Calculated properties

[r2SCAN+rVV10] Na6AlB29N26H18 (#143): sliding barrier ΔE_slide = 0.18 meV/Å², interlayer sliding barrier (at the harder gap if there are two) = 0.18 meV/Å²
[optB86b-vdW] 1T-HfS2: sliding barrier ΔE_slide = 2.53 meV/Å²